Calculated properties

r2SCAN+rVV10 predicts that bilayer NbNi2Te3 has an interfacial normal stiffness of 55.3 GPa/nm, a ks of 14.6 GPa/nm and a van der Waals gap (nucleus to nucleus) of 3.12 Å.